DFT results

Hf3FeRh2GaAl2 (Imm2) by r2SCAN → unit cell volume 590.4 Å³, number of atoms in the cell 36, volume per atom 16.40 Å³
B2BeO6Pb2 (C2) by r²SCAN+rVV10 → unit cell volume (Z = 2) 299.0 Å³, volume per atom 13.59 Å³
AlCr5Ti6 (Immm) by SevenNet-0 (machine-learned potential) → unit cell volume 343.1 Å³, number of atoms in the cell 24
AuBi3 (P4/mmm) by SevenNet-0 (machine-learned potential) → unit cell volume (Z = 1) 129.0 Å³